{"compound": "CuNbO3", "space_group": "C2/m, #12", "system": "-3% biaxial strain in the (100) plane", "method": "DFT-PBEsol", "remark": "without LO-TO splitting", "highest optical phonon frequency at Γ [cm-1]": 867}
{"compound": "α-Mg2V2O7", "system": "-1% uniaxial strain along [010]", "method": "DFT-PBEsol", "remark": "without LO-TO splitting", "highest optical phonon frequency at Γ [cm-1]": 989}